DFT results

Task: estimate the OFR2 result for Ni7Hg in Fm-3m.
Answer: unit cell volume (Z = 4) 370.6 Å³

Task: estimate the HSE06 result for CsCu3SSe in P3m1.
Answer: unit cell volume 181.0 Å³ and number of formula units Z 1

Q: What does PET-OMat-S (machine-learned potential) give for CoNiAl4 in R-3m?
A: The unit cell volume (hexagonal axes) is 272.8 Å³, the number of formula units Z is 3 and the volume per atom is 15.16 Å³.

Task: estimate the rigid-ion Morse (force field) result for Ba2SnTiO6 in Amm2 (remark: doubtful).
Answer: unit cell volume (20 atoms) 268.8 Å³

Q: What does r2SCAN give for Ta7Nb in I4/mmm?
A: The unit cell volume is 288.8 Å³ and the number of formula units Z is 2.

Task: estimate the PBEsol result for PbSn2MgTe4 in Pmm2.
Answer: unit cell volume 244.6 Å³, number of atoms in the cell 8 and volume per atom 30.57 Å³

Task: estimate the r2SCAN result for Zn5S2Se2Te in Imm2.
Answer: unit cell volume 450.0 Å³ and number of formula units Z 2

Q: What does B3LYP give for Cu2ZnSiS2Te2 in C2?
A: The unit cell volume is 375.0 Å³ and the number of formula units Z is 2.

Task: estimate the PBEsol result for YPt2In in Fm-3m.
Answer: unit cell volume (Z = 4) 301.9 Å³

Task: estimate the r2SCAN+U+rVV10 result for Ca7AgW8O32 in P-4.
Answer: unit cell volume 610.1 Å³, number of atoms in the cell 48 and volume per atom 12.71 Å³

Q: What does r2SCAN give for KLaTcO4 in P4/nmm?
A: The unit cell volume is 212.9 Å³ and the number of atoms in the cell is 14.

Task: estimate the SevenNet-0 (machine-learned potential) result for CsCl-type MgPd in Pm-3m.
Answer: unit cell volume 32.38 Å³ and number of formula units Z 1

Q: What does r2SCAN+U give for SrCd2CoF8 in P2/m?
A: The unit cell volume (12 atoms) is 157.2 Å³.

Task: estimate the PBEsol result for Au8SiGe3S12 in P1.
Answer: unit cell volume 549.8 Å³ and number of formula units Z 1

Task: estimate the r2SCAN result for AgAlTe2 in Amm2.
Answer: unit cell volume (32 atoms) 997.0 Å³ and volume per atom 31.16 Å³

Task: estimate the LDA result for B2Se2ClF in Amm2.
Answer: unit cell volume (24 atoms) 516.1 Å³ and volume per atom 21.50 Å³